HSE06 with spin–orbit coupling gives GaAs/AlAs0.8125Sb0.1875 on GaAs(110) a CBO (AlAs0.8125Sb0.1875 relative to GaAs) of -0.055 eV, a VBO (GaAs relative to AlAs0.8125Sb0.1875) of 0.153 eV, a computed band gap of GaAs of 1.304 eV and a computed band gap of AlAs0.8125Sb0.1875 of 1.402 eV. r²SCAN+rVV10 gives the C4H14CdCl4N2 (001) surface [P21/c, no. 14] (HCl termination above H) a surface energy of 0.25 J/m2. DFT-r2SCAN gives YScPd2Ga2 [P-3m1] a σ_abs/V for a small spherical nanoparticle in water at λ = 400–700 nm of 23 μm²/μm³ and a σ_abs/V for a small spherical nanoparticle in water at λ = 700–1350 nm of 6.8 μm²/μm³. DFT-r2SCAN gives Sc2Co5AlB2 [P4/mbm, no. 127] a saturation magnetization of 0.015 T and a spin polarisation P(E_F) of -5 %. r²SCAN+D4 predicts that TiSe5 [Cmcm, no. 63] has a modulus of rigidity of 15 GPa and a Young's modulus of elasticity of 39 GPa. DFT-r2SCAN gives Al7W12TcO48 [P1, no. 1] (remark: the magnetic order is undecided) a net magnetic moment μ of 0.03 μB/atom. LAK gives spinel nickel(II) chromite [Fd-3m, no. 227] an E_f of -2.21 eV atom⁻¹. As measured, it has a formation enthalpy of -2.0369 eV/atom (cubic, 298 K). r²SCAN+U predicts that Mn2TiSnO6 [R3, no. 146] has an elastic constant C11 of 325 GPa, an elastic constant C12 of 150 GPa, an elastic constant C13 of 122 GPa, an elastic constant C33 of 253 GPa, an elastic constant C44 of 84.6 GPa and an elastic constant C14 of 2.1 GPa.